Calculated properties

compound & symmetry & method & remark & result \\
\hline
L12 Ni$_{3}$Cu & - & r2SCAN meta-GGA & - & net moment 1.71 μB/formula unit \\
MnRu$_{2}$In$_{3}$ & P4/mmm & DFT-LDA & another spin order may be lower & net magnetic moment 3.00 μB/formula unit \\
Pd$_{5}$Te$_{6}$ & P$\bar{3}$1m & r2SCAN meta-GGA & - & magnetic moment per formula unit 0.00 μB \\
Cr$_{2}$ZrCN$_{2}$ & I4mm & WC & another spin order may be lower & total magnetic moment 4.68 μB/formula unit \\